First-principles data

PBE+D3(BJ) gives rhombohedral WSTe (R3m, No. 160) a unit cell volume (hexagonal axes, Z = 3) of 183.1 Å³ and a volume per atom of 20.35 Å³.